SrFe3O(PO4)3 (space group P2_1/m), (001) surface, O-terminated, with O and 2 O beneath, from the bulk band edges
functional: hybrid DFT (HSE06)
surface ionization energy: 9.45 eV

Mg2MnSe3 (space group Imm2), (100) surface, slab thickness = 4.2 Å
functional: optPBE-vdW
remark: not the ground state
surface ionization energy: 5.64 eV